| formula | theory | splitting between majority- and minority-spin CBMs in r²SCAN-based G0W0 with spin-orbit interaction [eV] | r2SCAN+G0W0+SOC separation between the conduction band edge and the lowest unoccupied d state [eV] |
|---|---|---|---|
| 3R-cuprous ferrite | spin-polarised G0W0 from r²SCAN (with r²SCAN+U's spin-orbit coupling added) | 0.00 | 0.00 |